LiZrNiGa [F-43m] was studied in DFT (r2SCAN), where its density of states effective mass for electrons equals 5.0 m₀, its effective conduction band density of states (300 K) equals 2.8e+20 cm⁻³, its energy distance from the lowest conduction band to the next equals 1.42 eV, its hole effective mass mp* equals 1.1 m₀, its hole DOS effective mass equals 7.4 m₀ and its Nv at room temperature equals 5.1e+20 cm⁻³.
La2MnVO6 [P21/c] was studied in DFT (r2SCAN), where its theoretical density equals 6.46 g cm⁻³, its decomposition energy ΔEd (compound minus competing phases) equals 18 meV atom⁻¹ and its cohesive energy per atom equals 6.41 eV atom⁻¹.